Q: What does DFT-r2SCAN give for Na2BaRuF8 (P2/m, monoclinic)?
A: The volume of the unit cell is 185.6 Å³ and the number of atoms in the cell is 12.

Q: What does DFT-r2SCAN give for MnN2 (Pa-3, cubic)?
A: The unit cell volume (Z = 4) is 103.0 Å³ and the volume per atom is 8.580 Å³.

Task: estimate the SevenNet-l3i5 (machine-learned potential) result for Li2PdAl (F-43m, cubic).
Answer: unit cell volume (16 atoms) 228.5 Å³

Q: What does r²SCAN+U give for Ba16PbCo15O48 (P-1, triclinic)?
A: The cell volume (Z = 1) is 1090 Å³.